[PET-OMat-S (machine-learned potential)] ordered Ta0.5Nb0.5P in Imm2, orthorhombic: cell volume = 128.3 Å³, number of atoms in the cell = 8, volume per atom = 16.04 Å³
[r2SCAN] Ag2O4Te in C2/c, monoclinic: volume of the unit cell = 1147 Å³, number of formula units Z = 12, volume per atom = 13.65 Å³
[PET-OMAD-S+D3(BJ) (machine-learned potential)] 2H-BaNiO3 in P6_3/mmc, hexagonal: unit cell volume = 126.1 Å³, number of atoms in the cell = 10
[EAM (force field)] AgAu7 in Fm-3m, cubic: volume of the unit cell (Z = 4) = 540.3 Å³
[GFN1-xTB (tight binding)] Ir7Sn in Fm-3m, cubic: unit cell volume = 475.5 Å³, number of atoms in the cell = 32
[PBEsol] NiAs-type RhTe: unit cell volume (Z = 2) = 77.87 Å³
[BEEF-vdW] O8SnTi3 in C222, orthorhombic: cell volume = 300.3 Å³, number of atoms in the cell = 24, volume per atom = 12.51 Å³
[LDA] monoclinic HfO2 in P21/c: cell volume V = 133.2 Å³, number of atoms in the cell = 12
[HSE06] Mn2O7Se2 in C2, monoclinic: volume of the unit cell (Z = 2) = 310.2 Å³
[PBE] BC2Ta in R3m, rhombohedral: cell volume (hexagonal axes) = 126.2 Å³, number of formula units Z = 3
[SevenNet-l3i5 (machine-learned potential)] Rh: unit cell volume = 56.96 Å³, number of atoms in the cell = 4
[r2SCAN+D3(BJ)-ATM] SiTiZn2 in P4/mmm, tetragonal: unit cell volume = 55.37 Å³, number of formula units Z = 1, volume per atom = 13.84 Å³
[PBEsol] IrNbSi in Pnma, orthorhombic: unit cell volume = 175.6 Å³, number of formula units Z = 4, volume per atom = 14.63 Å³
[SOGGA11] ZrTi2Co6Ge3 in Immm: conventional cell volume (Z = 2) = 324.2 Å³
[r2SCAN] FK2O3RbTe in Cm, monoclinic: unit cell volume (Z = 2) = 327.8 Å³
[r2SCAN] O12Sc6W in R-3, rhombohedral: unit-cell volume (hexagonal axes) = 645.8 Å³, number of atoms in the cell = 57